Computed values

| crystal | symmetry | functional | result |
|---|---|---|---|
| Sr3BPO3 | #194 | GGA-PBEsol | wavenumber of the lowest-lying optical phonon at the Brillouin zone centre (negative if imaginary) 61.21 1/cm; relative permittivity ε_r (electronic contribution, averaged over directions) 4.877; polarization-averaged long-wavelength refractive index 2.208; birefringence n_∥ − n_⊥ relative to the optic axis -0.092 |
| CsBi(SeO4)2 | #148 | r²SCAN | Cs-site V_zz 7.30 ×10²¹ V/m²; quadrupole asymmetry parameter for cesium 0.00; abs(C_Q) for Cs 0.605 MHz; max. NQR freq. (Cs) 0.130 MHz; Bi-site V_zz -2.81 ×10²¹ V/m²; quadrupole asymmetry parameter for bismuth 0.00 |